Computed values

Pa2ScB6C3 in P6/mmm by DFT-r2SCAN → mean imaginary dielectric constant ε₂ due to interband transitions at wavelengths of 800 to 2500 nm 24
Ni4Al3Si in R3 by DFT-r2SCAN → mean imaginary dielectric constant ε₂ due to interband transitions at wavelengths of 800 to 2500 nm 20
Pd2TiTe3 (palladium titanium telluride) in #11 by r²SCAN+rVV10 → mean imaginary dielectric constant ε₂ due to interband transitions at wavelengths of 800 to 2500 nm 17
Y3PdTe2 (yttrium palladium telluride) in #12 by r²SCAN+rVV10 → mean imaginary dielectric constant ε₂ due to interband transitions at wavelengths of 800 to 2500 nm 19
intermetallic MgZr2Ir3 in #123 by DFT-r2SCAN → mean imaginary dielectric constant ε₂ due to interband transitions at wavelengths of 800 to 2500 nm 31
intermetallic Sr2In4Ga3Al in #115 by DFT-r2SCAN → mean imaginary dielectric constant ε₂ due to interband transitions at wavelengths of 800 to 2500 nm 24
Sc2ZrAs2 (scandium zirconium arsenide) in #127 by DFT-r2SCAN → mean imaginary dielectric constant ε₂ due to interband transitions at wavelengths of 800 to 2500 nm 23
BiCrSe2 (bismuth chromium selenide) in #166 by r²SCAN+rVV10 → mean imaginary dielectric constant ε₂ due to interband transitions at wavelengths of 800 to 2500 nm 4.9